Computed values

We ran r²SCAN on monoclinic Hf2Zr2Co2In5 [P2/m] and found that its modulus of elasticity in shear is 62.8 GPa, its Young's modulus E is 156 GPa, its Poisson's ratio (μ) is 0.24, its ρ_calc is 9.26 g cm⁻³, its K is 102 GPa and its universal anisotropy index (5G_V/GR + KV/KR − 6) is 0.19.
When HfTiCu2Sn4 [P4mm] is calculated with r²SCAN, the N(EF) with SOC is 0.56 per eV per atom.